Simulation summary

- Mg3Zn2HgS6 (space group No. 156): DFT-HSE06 cell volume V (Z = 1) 267.6 Å³
- K2CrPuS4 (space group No. 10): DFT-r2SCAN unit cell volume 191.8 Å³, number of atoms in the cell 8
- RaIn2F8 (space group C2/m): DFT-r2SCAN conventional cell volume (22 atoms) 293.5 Å³
- Rb3NaBe2H8 (space group No. 164): DFT-r2SCAN unit cell volume 211.8 Å³, number of atoms in the cell 14, volume per atom 15.13 Å³
- KMnAlH7 (space group No. 67): DFT-PBE unit cell volume (40 atoms) 365.6 Å³
- Al6Sb5Bi (space group No. 115): DFT-r2SCAN cell volume V 358.8 Å³, number of atoms in the cell 12, volume per atom 29.90 Å³
- WBO3 (space group No. 167): r2SCAN+U volume of the conventional unit cell (hexagonal axes, 30 atoms) 306.6 Å³
- BaSrO2 (space group No. 166): DFT (LDA) unit cell volume (hexagonal axes) 221.0 Å³, number of formula units Z 3, volume per atom 18.41 Å³
- TaPdRhAl (space group No. 139): DFT-PBEsol unit cell volume (Z = 4) 231.8 Å³
- PbCa2F6 (space group P-3m1): DFT-PBEsol cell volume V 131.0 Å³, number of atoms in the cell 9
- Al4As3Sb (space group No. 25): LAK unit cell volume 201.7 Å³, number of formula units Z 1, volume per atom 25.22 Å³
- ScSi2 (space group No. 63): r2SCAN+D3(BJ) unit-cell volume 197.2 Å³, number of atoms in the cell 12
- rhombohedral Al4C3: DFT-PBE conventional cell volume (hexagonal axes) 245.1 Å³, number of atoms in the cell 21
- orthorhombic BaTiO3: MACE-MPA-0 (machine-learned potential) volume of the conventional unit cell (10 atoms) 134.9 Å³, volume per atom 13.49 Å³
- HgNbO3 (space group R-3): r2SCAN+U unit cell volume (hexagonal axes) 639.6 Å³, number of formula units Z 6
- Au3AsTe4 (space group No. 121): vdW-DF-cx cell volume 485.5 Å³, number of formula units Z 2